First-principles data

As3Te4 [R-3m]
functional: LDA
volume of the unit cell (hexagonal axes): 539.7 Å³
number of atoms in the cell: 21
volume per atom: 25.70 Å³

SrNiTeO6 [P312]
functional: MS1
volume of the unit cell (Z = 1): 121.3 Å³

wurtzite-derived Mg₂SbN₃ [Cmc2₁]
functional: HSE06
volume of the unit cell (24 atoms): 322.1 Å³

Ag₇Cu₂ [R3̄]
functional: PET-OMat-S (machine-learned potential)
volume of the unit cell (hexagonal axes, Z = 3): 448.0 Å³

ZrTaMoWSi8 [P2]
functional: r²SCAN
volume of the unit cell: 173.9 Å³
number of atoms in the cell: 12

In3AsP2 [Cc]
functional: r²SCAN
volume of the unit cell: 639.1 Å³
number of formula units Z: 4

Y₃PSb₂ [I4/mmm]
functional: PBEsol
volume of the unit cell: 316.8 Å³
number of formula units Z: 2
volume per atom: 26.40 Å³

HfSnSe₂Te₂ [P2/m]
functional: rVV10
volume of the unit cell: 183.7 Å³
number of atoms in the cell: 6